First-principles data

* junction between Si1−xSnx (x = 0.09375) and Si1−xGex (x = 0.9375) grown on Ge(001): HSE06 + SOC CBO (Si0.0625Ge0.9375 − Si0.90625Sn0.09375) 0.584 eV, calculated bandgap of Si0.0625Ge0.9375 0.760 eV
* Li2C6H4O8S2·2H2O (space group P-1): r2SCAN+rVV10 maximum phonon wavenumber 3567 cm⁻¹, maximum ω_LO(Γ) 3567 cm⁻¹, ⟨ω_ph⟩ 918 cm⁻¹, θ_D (from mean phonon frequency) 1761 K, width of the widest forbidden frequency range between phonon bands 1482 cm⁻¹, energy of zero-point lattice vibrations 170.7 meV atom⁻¹
* MgNiP4O12 (space group C2/c): r2SCAN+U Pugh's ratio B/G 1.52, longitudinal acoustic velocity 6.49 km/s, transverse speed of sound 3.84 km/s, Debye-averaged speed of sound 4.26 km/s, θ_Debye 559 K, minimum lattice contribution to the thermal conductivity 1.5 W/m-K
* Fe3O2F2 (space group Pmma): r2SCAN+U valence-band effective DOS at 300 K 5.1e+20 per cm³, splitting between the top valence band and the next same-spin band 0.02 eV, ΔE to VB top of opposite spin 0.28 eV